Calculations on KNaCl2 (space group #123) with DFT (PBE) yield a NaCl–KCl mixing energy (Fm-3m endmembers as reference) of 46.84 meV atom⁻¹. With r2SCAN+U+rVV10, we obtain for Rb2MoI2Cl4 (space group #139) a D_calc of 3.77 g/cm3 and an E_hull (compound itself excluded from the hull) of 84 meV atom⁻¹.